Task: estimate the DFT (r2SCAN) result for SnPb3Se3Te (Amm2) (-1% biaxial strain parallel to (001)).
Answer: longest Sn–neighbour distance in the first coordination sphere 3.144 Å and out-of-plane strain normal to (001) 0.719 %